Calculated properties

Compound & Space group & System & Method & Result & measured \\
\hline
AlB2-type MoB$_2$ & - & at 16 GPa & DFT-PBEsol & D(E) averaged from about 0.2 eV below to about 0.2 eV above E$_F$ 0.457 states/eV per atom; average Fermi velocity 6.923 10⁵ m/s; directionally averaged bare plasma frequency 8.730 eV; ω$_p$ (basal plane) 8.322 eV; Drude plasma energy ħω_p along the c axis 9.495 eV; ρ$_{0λ}$ averaged over transport directions 4.960 10⁻¹⁶ Ω m² & - \\
AgRu & R$\bar{3}$m, #166 & - & DFT-r2SCAN & D(E) averaged from about 0.2 eV below to about 0.2 eV above E$_F$ 1.300 states/eV per atom; average Fermi velocity 3.748 10⁵ m/s; directionally averaged bare plasma frequency 7.295 eV; ω$_p$ (basal plane) 7.892 eV; Drude plasma energy ħω_p along the c axis 5.923 eV; ρ$_{0λ}$ averaged over transport directions 5.149 10⁻¹⁶ Ω m² & - \\
NbSiAs & P4/nmm, #129 & -3.6% biaxial strain in the (001) plane & DFT-r2SCAN & D(E) averaged from about 0.2 eV below to about 0.2 eV above E$_F$ 0.186 states/eV per atom; strain energy 51.31 meV/atom; average in-plane stress (tensile positive) -14.81 GPa & - \\
face-centered cubic Au & - & - & DFT-PBE & D(E) averaged from about 0.2 eV below to about 0.2 eV above E$_F$ 0.292 states/eV per atom; average Fermi velocity 13.24 10⁵ m/s; G$_{VRH}$ 18.33 GPa; aggregate Young's modulus Y (VRH) 52.68 GPa; stiffness matrix element C11 154.4 GPa; stiffness matrix element C12 132.9 GPa & shear modulus 29 GPa, Young's modulus 81 GPa (fcc), C11 196 GPa (single crystal), C12 163 GPa (fcc, 298 K) \\
WC-type NbN & P-6m2 & - & DFT-r2SCAN & D(E) averaged from about 0.2 eV below to about 0.2 eV above E$_F$ 0.085 states/eV per atom & - \\
YAu & Pm$\bar{3}$m, #221 & on the lattice of MgY & DFT-PBE & D(E) averaged from about 0.2 eV below to about 0.2 eV above E$_F$ 0.662 states/eV per atom; average Fermi velocity 5.613 10⁵ m/s & - \\
HfTiCrN$_3$(010) slab & Imm2, #44 & 8.6 Å film & optB88-vdW & D(E) averaged from about 0.2 eV below to about 0.2 eV above E$_F$ 0.241 states/eV per atom; spin polarization P close to the Fermi level -50.51 %; largest local spin magnetic moment μ$_{spin}$ 3.202 Bohr magnetons & - \\
IrRuSi$_2$ & P4/mmm, #123 & on the lattice of RuCoSi2 & DFT-r2SCAN & D(E) averaged from about 0.2 eV below to about 0.2 eV above E$_F$ 0.563 states/eV per atom; average Fermi velocity 3.963 10⁵ m/s & - \\